Computed values

According to PBEsol, NbN [I41md] has a unit cell volume of 85.22 Å³, a number of formula units Z of 4 and a volume per atom of 10.65 Å³.

At the PET-MAD-S 1.6 (machine-learned potential) level, Nb3TiC3 [R3m] shows a cell volume (hexagonal axes) of 260.6 Å³ and a number of formula units Z of 3.

According to PET-MAD-S 1.6 (machine-learned potential), NbFr2OF5 [I4mm] has a volume of the unit cell of 431.6 Å³, a number of atoms in the cell of 18 and a volume per atom of 23.98 Å³.

At the r2SCAN level, In3AsS3 [Cm] shows a cell volume V (14 atoms) of 393.7 Å³.

At the PET-MAD-S 1.6 (machine-learned potential) level, W3MoGeSi7 [Cm] shows a cell volume of 324.6 Å³ and a number of formula units Z of 2.

At the r2SCAN level, SrAgAsS4 [I-4] shows a unit-cell volume of 402.8 Å³, a number of formula units Z of 2 and a volume per atom of 28.77 Å³.

According to PBEsol, SrBe2PAs [I4mm] has a volume of the conventional unit cell of 172.0 Å³, a number of formula units Z of 2 and a volume per atom of 17.20 Å³.

According to r2SCAN, LiVO8P2 [P21/c] has a unit cell volume of 626.4 Å³ and a number of formula units Z of 4.

According to MACE-MPA-0+D3(BJ) (machine-learned potential), Al3Ga2InAs5P [Cm] has a volume of the unit cell (24 atoms) of 557.2 Å³.

According to HSE12s+SOC, AlIrLu [P-62m] has a volume of the unit cell (9 atoms) of 164.9 Å³.

According to rVV10, C [R-3m] has a cell volume (hexagonal axes, 12 atoms) of 108.6 Å³.

At the r2SCAN+U level, MoRb3O4 [Pnma] shows a unit cell volume (Z = 4) of 667.8 Å³.

According to r2SCAN, MnSO4 [Cmcm] has a unit cell volume of 288.2 Å³, a number of formula units Z of 4 and a volume per atom of 12.01 Å³.

According to vdW-DF2, ordered Sc0.25Al0.75N [P3m1] has a volume of the conventional unit cell of 95.60 Å³ and a number of atoms in the cell of 8.

According to r2SCAN+D3(BJ), CuYBaS3 [Cmcm] has a conventional cell volume (24 atoms) of 544.6 Å³.

According to PBE, ZrTi2Zn2Sn2 [Fmmm] has a unit-cell volume of 524.6 Å³ and a number of formula units Z of 4.

At the PET-MAD-S 1.6 (machine-learned potential) level, TlLaS2 [R-3m] shows a unit cell volume (hexagonal axes, 12 atoms) of 352.3 Å³ and a volume per atom of 29.36 Å³.

According to r2SCAN, Zr2MgScO [P4/mmm] has a unit-cell volume of 90.20 Å³, a number of atoms in the cell of 5 and a volume per atom of 18.04 Å³.

At the MACE-MPA-0 (machine-learned potential) level, Cu [Fm-3m] shows a cell volume of 48.22 Å³ and a number of atoms in the cell of 4.

At the r2SCAN+U level, Ga4FeNaO8 [Pm] shows a unit cell volume (Z = 2) of 298.2 Å³.

According to r2SCAN, SrSiOS2 [P21] has a unit-cell volume of 240.1 Å³, a number of formula units Z of 2 and a volume per atom of 24.01 Å³.

At the rVV10 level, Ir3Nb [Pm-3m] shows a unit-cell volume of 61.67 Å³, a number of formula units Z of 1 and a volume per atom of 15.42 Å³.

According to r2SCAN, ZrP2S6 [P42/m] has a conventional cell volume (Z = 2) of 441.5 Å³.

According to PBE, Ir2ErSi [R-3m] has a volume of the unit cell (hexagonal axes) of 603.0 Å³ and a number of formula units Z of 9.

According to SevenNet-0 (machine-learned potential), Co3LuB2 [P6/mmm] has a unit cell volume of 64.00 Å³ and a number of atoms in the cell of 6.

According to MS-PBEl, CaKBr3 [R-3] has a volume of the conventional unit cell (hexagonal axes, Z = 6) of 1172 Å³ and a volume per atom of 39.07 Å³.

At the r2SCAN+rVV10 level, SiO5S [C2/c] shows a cell volume of 279.2 Å³ and a number of formula units Z of 4.

According to PBEsol+D3, BaK2SiSe4 [I-42m] has a cell volume V of 497.1 Å³ and a number of atoms in the cell of 16.

At the MS1 level, Ca2PbS3 [P-3m1] shows a cell volume V of 148.7 Å³, a number of atoms in the cell of 6 and a volume per atom of 24.79 Å³.

At the LDA level, InBPAs [Pmm2] shows a unit cell volume (Z = 1) of 73.39 Å³.

According to PBEsol, Ag5La4Ca [P4/mmm] has a cell volume (10 atoms) of 260.3 Å³.

At the PET-MAD-S 1.6 (machine-learned potential) level, NaNCO [R3m] shows a cell volume (hexagonal axes, 12 atoms) of 167.2 Å³ and a volume per atom of 13.93 Å³.